Simulation summary

## C19H16FeOS (P1)
r2SCAN+rVV10 results
energy above hull (E_hull): 226 meV per atom
cohesive energy Ec: 5.13 eV atom⁻¹
mass density: 1.62 g/cm^3

## Ba2Mg(PO4)2 (P2_1/c, monoclinic)
r²SCAN results
energy above hull (E_hull): 4 meV per atom
cohesive energy Ec: 5.77 eV atom⁻¹
mass density: 4.26 g/cm^3

## KYMgSe3 (Cmcm, orthorhombic)
r2SCAN+rVV10 results
energy above hull (E_hull): 67 meV per atom
cohesive energy Ec: 4.33 eV atom⁻¹
mass density: 3.84 g/cm^3

## Li4Co2OF7 (Pc, monoclinic)
r2SCAN+U results
energy above hull (E_hull): 63 meV per atom
mass density: 3.41 g/cm^3

## C8H16 (P2_1/c, monoclinic)
r2SCAN+rVV10 results
energy above hull (E_hull): 31 meV per atom
cohesive energy Ec: 4.31 eV atom⁻¹
mass density: 1.06 g/cm^3

## CrAmO3 (Pnma, orthorhombic)
r2SCAN+U results
energy above hull (E_hull): 0.0 meV per atom
mass density: 9.97 g/cm^3
ΔEf with SOC: -2.925 eV atom⁻¹

## pyrite-type platinum diphosphide (Pa-3, cubic)
r²SCAN results
energy above hull (E_hull): 0.0 meV per atom
cohesive energy Ec: 4.94 eV atom⁻¹
mass density: 9.10 g/cm^3
ΔEf with SOC: -0.793 eV atom⁻¹
experiment: density = 9.01 g/cm³ (298 K)

## Na2Sr2TeO6 (C2/m, monoclinic)
r²SCAN results
energy above hull (E_hull): 93 meV per atom
cohesive energy Ec: 4.39 eV atom⁻¹
mass density: 4.04 g/cm^3
ΔEf with SOC: -2.106 eV atom⁻¹

## TlCeSiS4 (P-1, triclinic)
r2SCAN+rVV10 results
energy above hull (E_hull): 0.0 meV per atom
cohesive energy Ec: 4.77 eV atom⁻¹
mass density: 4.75 g/cm^3
ΔEf with SOC: -1.343 eV atom⁻¹

## ordered Ga0.125Al0.875N (Cm, monoclinic)
r²SCAN results
energy above hull (E_hull): 3 meV per atom
cohesive energy Ec: 5.65 eV atom⁻¹
mass density: 3.65 g/cm^3

## Cu2SiSeS2 (Imm2, orthorhombic)
r²SCAN results
energy above hull (E_hull): 5 meV per atom
cohesive energy Ec: 3.97 eV atom⁻¹
mass density: 4.45 g/cm^3

## C2H5FeN2O2S (P2_1/c, monoclinic)
r2SCAN+rVV10 results
energy above hull (E_hull): 447 meV per atom
cohesive energy Ec: 4.10 eV atom⁻¹
mass density: 2.03 g/cm^3

## CdPuO4(OH)2 (P1, triclinic)
r²SCAN results
energy above hull (E_hull): 149 meV per atom
cohesive energy Ec: 4.11 eV atom⁻¹
mass density: 6.00 g/cm^3
ΔEf with SOC: -1.571 eV atom⁻¹

## Li2PbNiO4 (Imma, orthorhombic)
r2SCAN+U results
energy above hull (E_hull): 20 meV per atom
mass density: 6.84 g/cm^3
ΔEf with SOC: -1.501 eV atom⁻¹

## RbLaPtO3 (C2/m, monoclinic)
r²SCAN results
energy above hull (E_hull): 28 meV per atom
cohesive energy Ec: 5.29 eV atom⁻¹
mass density: 7.54 g/cm^3
ΔEf with SOC: -2.139 eV atom⁻¹

## cubic antiperovskite Ba3AsN
r2SCAN+rVV10 results
energy above hull (E_hull): 84 meV per atom
cohesive energy Ec: 3.89 eV atom⁻¹
mass density: 5.33 g/cm^3

## Cs2PuI4Br2 (C2/m)
r2SCAN+rVV10 results
energy above hull (E_hull): 6 meV per atom
cohesive energy Ec: 3.17 eV atom⁻¹
mass density: 5.14 g/cm^3
ΔEf with SOC: -1.618 eV atom⁻¹

## Sr2VO3(PO4) (Cm, monoclinic)
r²SCAN results
energy above hull (E_hull): 37 meV per atom
cohesive energy Ec: 5.86 eV atom⁻¹
mass density: 3.58 g/cm^3

## Ag2TaV2S6 (P-1, triclinic)
r²SCAN results
energy above hull (E_hull): 33 meV per atom
cohesive energy Ec: 4.62 eV atom⁻¹
mass density: 5.25 g/cm^3
ΔEf with SOC: -0.909 eV atom⁻¹

## Sr2PbI6 (C2/m)
r2SCAN+rVV10 results
energy above hull (E_hull): 10 meV per atom
cohesive energy Ec: 3.28 eV atom⁻¹
mass density: 4.74 g/cm^3
ΔEf with SOC: -1.488 eV atom⁻¹

## NaSr3Br7 (Cmcm, orthorhombic)
r2SCAN+rVV10 results
energy above hull (E_hull): 63 meV per atom
cohesive energy Ec: 3.82 eV atom⁻¹
mass density: 3.77 g/cm^3

## C7H7NO4 (Pna2_1, orthorhombic)
r2SCAN+rVV10 results
energy above hull (E_hull): 433 meV per atom
cohesive energy Ec: 4.80 eV atom⁻¹
mass density: 1.61 g/cm^3

## CuAlCOCl4 (P-1, triclinic)
r2SCAN+rVV10 results
energy above hull (E_hull): 134 meV per atom
cohesive energy Ec: 4.23 eV atom⁻¹
mass density: 2.39 g/cm^3

## RbLiNbCl6 (P-31c)
r2SCAN+rVV10 results
energy above hull (E_hull): 54 meV per atom
cohesive energy Ec: 3.77 eV atom⁻¹
mass density: 2.56 g/cm^3